CaP2S4 (space group I4/m) by PET-MAD-S 1.6 (machine-learned potential) -> volume of the unit cell 327.0 Å³, number of formula units Z 2
BeZn4S5 (space group I-4m2) by BEEF-vdW -> volume of the unit cell (20 atoms) 384.2 Å³, volume per atom 19.21 Å³
copper(II) chloride (space group Fm-3m) by GFN1-xTB (tight binding) -> volume of the unit cell (12 atoms) 226.7 Å³, volume per atom 18.89 Å³
Rb3Np2PuSe6 (space group C2/m) by r2SCAN+rVV10 -> volume of the unit cell (Z = 2) 766.6 Å³
KNaGa2Ti4O12 (space group P2_1/m) by r2SCAN+rVV10 -> volume of the unit cell 495.6 Å³, number of formula units Z 2
triplite-type Cd2(PO4)F by hybrid DFT (HSE06) -> volume of the unit cell 854.4 Å³, number of formula units Z 8
B2 ruthenium aluminide by DFT-PBE -> volume of the unit cell 27.10 Å³, number of formula units Z 1
LaSi (space group Cmcm) by DFT-PBEsol -> volume of the unit cell (8 atoms) 197.9 Å³